orthorhombic Sb2Te3 (antimony tritelluride) [Fdd2], cadmium dopant on an antimony site (Cd(Sb)), 1 out of 12 | DFT (LDA) (remark: doubtful: it includes the strain energy of another functional's geometry) | ΔE_sub 0.13 eV
ε-Al8Fe5, ruthenium dopant on an iron site (Ru(Fe)) (13-fold site), 1 out of 10 | DFT-r2SCAN | ΔE_sub -1.18 eV
ZrGe [Pnma], Al substituting for Ge, 1 in 16 | DFT-r2SCAN | ΔE_sub 0.34 eV
cubic AlBa2O6Sb [Fm-3m], cadmium dopant on an aluminum site (Cd(Al)), 1 out of 4 | DFT (LDA) (remark: doubtful: it includes the strain energy of another functional's geometry) | ΔE_sub 6.84 eV
monoclinic S3Tl2Zr [P21/m], antimony dopant on a zirconium site (Sb(Zr)), 1 out of 4 | rVV10 | ΔE_sub 4.56 eV
HfFeCoGa [F-43m], Ge substituting for Ga, 1 in 8 | r2SCAN+rVV10+SOC (remark: doubtful: it includes the strain energy of another functional's geometry) | ΔE_sub 0.27 eV
monoclinic La6S2SbTe3 [C2/m], selenium dopant on a sulfur site (Se(S)), 1 out of 6 | r2SCAN+D4 | ΔE_sub 0.39 eV
Ba3Au3Ag2 [P21/m], In substituting for Ag, 1 in 8 | PET-MAD-S 1.6 (machine-learned potential) | ΔE_sub -0.31 eV
chalcopyrite cadmium germanium diarsenide, silicon dopant on an arsenic site (Si(As)), 1 out of 16 | DFT-PBEsol | ΔE_sub 1.11 eV
spinel Mg2O4V, niobium dopant on a magnesium site (Nb(Mg)), 1 out of 8 | DFT-HSE06 | ΔE_sub 0.64 eV
1T-titanium disulphide [P-3m1], antimony dopant on a sulfur site (Sb(S)), 1 out of 18 | rVV10 | ΔE_sub 2.24 eV
monoclinic Fr2I5Na3 [C2/m], calcium dopant on a sodium site (Ca(Na)) (6-fold site), 1 out of 9 | DFT-HSE06 (remark: doubtful: it includes the strain energy of another functional's geometry) | ΔE_sub 0.92 eV
tetragonal Pt3RuY4 [P4/mmm], lanthanum dopant on an yttrium site (La(Y)) (14-fold site), 1 out of 16 | DFT-HSE06 | ΔE_sub 0.58 eV
La2YLuO6 [P21/c], Mg substituting for Lu, 1 in 4 | SevenNet-l3i5 (machine-learned potential) | ΔE_sub 4.28 eV
trigonal TaSi2 (tantalum disilicide) [P3112], iron dopant on a tantalum site (Fe(Ta)), 1 out of 9 | DFT-r2SCAN | ΔE_sub 2.34 eV
trigonal PRuTi [P31m], sulfur dopant on a phosphorus site (S(P)) (next to 6 Ru and 3 Ti), 1 out of 9 | DFT-PBEsol | ΔE_sub 0.91 eV
Ti2WAgAl8 [P4mm], Ge substituting for Al (next to 8 Al and 4 W), 1 in 16 | MS0 (remark: doubtful: it includes the strain energy of another functional's geometry) | ΔE_sub 0.64 eV
monoclinic Cd4Hg3S5Se2 [Cm], iodine dopant on a selenium site (I(Se)) (next to 3 Cd and 1 Hg), 1 out of 6 | optB88-vdW (remark: doubtful: it includes the strain energy of another functional's geometry) | ΔE_sub -0.05 eV
rhombohedral BaBiO3 [R-3], Se substituting for Bi (site 2 of 2), 1 in 6 | DFT-HSE06 (remark: doubtful: it includes the strain energy of another functional's geometry) | ΔE_sub 1.07 eV
β-plumbous oxide [Pbcm], sodium dopant on a lead site (Na(Pb)), 1 out of 16 | PET-OMat-S (machine-learned potential) (remark: doubtful: it includes the strain energy of another functional's geometry) | ΔE_sub 0.02 eV
tetragonal H4Na2Pd [I4/mmm], silver dopant on a palladium site (Ag(Pd)), 1 out of 4 | DFT-r2SCAN | ΔE_sub 2.54 eV
hexagonal tungsten silicide [P6222], tellurium dopant on a tungsten site (Te(W)), 1 out of 9 | rev-vdW-DF2 (remark: doubtful: it includes the strain energy of another functional's geometry) | ΔE_sub 6.18 eV
cubic O6RuSr2Ti [Fm-3m], barium dopant on a strontium site (Ba(Sr)), 1 out of 8 | PET-OMat-S (machine-learned potential) | ΔE_sub 0.37 eV
orthorhombic ordered Si0.5Ge0.375Sn0.125 [Cmm2], cobalt dopant on a silicon site (Co(Si)) (next to 1 Ge, 2 Si and 1 Sn), 1 out of 16 | DFT-r2SCAN | ΔE_sub 1.57 eV